Simulation summary

DFT (r2SCAN) predicts that Al(OH)F2 (Cmm2) has a density of 2.39 g/cm³, an energy above competing phases of 34 meV/atom and a cohesive energy of 5.01 eV/atom.
DFT (r2SCAN) predicts that ZrOsSi (Pnma) has a volume of 16.2 Å³ per atom.